Calculated properties

Within r²SCAN+rVV10, Zn2BeSe3 [Cmc21] is found to have a unit-cell volume (24 atoms) of 492.7 Å³.